With r2SCAN+rVV10, we obtain for Nb2Mo3 [R-3m] a unit cell volume (hexagonal axes, 15 atoms) of 245.7 Å³.
With GGA-PBEsol, we obtain for tetragonal Yb3LuCo8 [P-4m2] (remark: doubtful) a unit cell volume of 171.0 Å³ and a number of formula units Z of 1.
Calculations on monoclinic Cd3Mg3TeS3Se2 [Cm] with SevenNet-l3i5 (machine-learned potential) yield a volume of the conventional unit cell of 661.5 Å³ and a number of formula units Z of 2.
With GGA-PBE, we obtain for orthorhombic NaVN2 [Pna2_1] a conventional cell volume of 222.9 Å³, a number of atoms in the cell of 16 and a volume per atom of 13.93 Å³.
With GGA-PBEsol, we obtain for tetragonal TiHfIr2 [P4/mmm] a volume of the unit cell of 62.88 Å³ and a number of formula units Z of 1.
With PET-OMAD-S+D3(BJ) (machine-learned potential), we obtain for hexagonal KPb2C2O6F [P6_3/mmc] a unit cell volume of 325.0 Å³, a number of formula units Z of 2 and a volume per atom of 13.54 Å³.
Calculations on monoclinic Ca4Gd3At17 [C2/m] with r²SCAN yield a unit cell volume of 4565 Å³ and a number of atoms in the cell of 96.
Calculations on In5P3As2 [R3m] with DFT-LDA yield a cell volume V (hexagonal axes, 30 atoms) of 779.0 Å³ and a volume per atom of 25.97 Å³.
Calculations on K2NaSc4Cu5Sn5 [P3m1] with r2SCAN+rVV10 yield a volume of the conventional unit cell (Z = 1) of 435.7 Å³.
With r²SCAN, we obtain for hexagonal UNiAs [P6_3/mmc] a unit cell volume (Z = 4) of 223.1 Å³.
Calculations on YPt3B [P4mm] with r²SCAN yield a unit cell volume (5 atoms) of 79.05 Å³.
Calculations on orthorhombic MoIrP [Pnma] with r²SCAN yield a unit cell volume of 166.2 Å³ and a number of atoms in the cell of 12.
With r²SCAN, we obtain for La6Cu7Sb8 [R3] a cell volume V (hexagonal axes) of 1491 Å³ and a number of formula units Z of 3.
With GGA-PBEsol, we obtain for monoclinic Pd4AuAgSn4 [Pm] a conventional cell volume of 190.9 Å³ and a number of formula units Z of 1.
With GGA-PBEsol, we obtain for Na2Se [P-3m1] a conventional cell volume (3 atoms) of 83.93 Å³.
Calculations on triclinic Ta2Nb2As7P [P1] with PET-OMat-S (machine-learned potential) yield a cell volume of 217.6 Å³, a number of formula units Z of 1 and a volume per atom of 18.13 Å³.
With DFT-LDA, we obtain for Nb3VO8 [Immm] (remark: doubtful) a unit-cell volume (Z = 2) of 263.7 Å³ and a volume per atom of 10.99 Å³.
Calculations on rhombohedral EuOBr [R-3m] with GGA-PBEsol yield a unit-cell volume (hexagonal axes, 18 atoms) of 389.8 Å³.
Calculations on orthorhombic Hf4O [Fdd2] with GGA-PBEsol yield a unit-cell volume (Z = 8) of 712.9 Å³ and a volume per atom of 17.82 Å³.
With r²SCAN, we obtain for hexagonal SrPd3Zn2 [P6/mmm] a unit cell volume (Z = 1) of 109.4 Å³.
With HSE12, we obtain for ZnBr3 [C2] a cell volume V (16 atoms) of 585.0 Å³.
Calculations on PbSi6C7 [I-4m2] with PET-OMAD-S (machine-learned potential) yield a cell volume of 315.6 Å³ and a number of atoms in the cell of 28.
Calculations on Mg6AuZn [I4/mmm] with mBEEF yield a unit-cell volume of 317.5 Å³ and a number of formula units Z of 2.
Calculations on tetragonal HfSnSi2O8 [I-4m2] with r²SCAN yield a unit cell volume of 256.8 Å³ and a number of formula units Z of 2.
With GGA-PBE, we obtain for rutile MgF2 [P42/mnm] a cell volume V of 68.17 Å³ and a number of formula units Z of 2.
Calculations on tetragonal MgPd2Ga [P4/mmm] with HSE yield a volume of the conventional unit cell (Z = 1) of 60.06 Å³.
With GGA-PBEsol, we obtain for LaInOSe2 [Aem2] a unit cell volume of 448.4 Å³ and a number of formula units Z of 4.
Calculations on cubic AgLaYAl [F-43m] with rev-vdW-DF2 yield a cell volume (Z = 4) of 418.5 Å³.
Calculations on spinel MgCr2O4 with r2SCANh yield a unit cell volume (Z = 8) of 575.1 Å³.
Calculations on tetragonal Cs2MgPbP2 [P-4m2] with GGA-PBEsol yield a cell volume V of 188.3 Å³, a number of formula units Z of 1 and a volume per atom of 31.38 Å³.
Calculations on rhombohedral ZnSnH6 [R-3] with rMS-RPBEl (remark: doubtful) yield a conventional cell volume (hexagonal axes) of 293.9 Å³ and a number of formula units Z of 3.
Calculations on Ca3Ga2P4 [C2/c] with r²SCAN yield a volume of the conventional unit cell (Z = 4) of 801.0 Å³.